Calculated properties

[DFT-r2SCAN] hexagonal strontium tin nitride (SrSnN2) (space group P6_3/mmc, #194): unit-cell volume (8 atoms) = 114.4 Å³, volume per atom = 14.30 Å³
[DFT-r2SCAN] orthorhombic Ti2Zn3Sn intermetallic (space group Cmmm, #65): unit-cell volume (12 atoms) = 195.4 Å³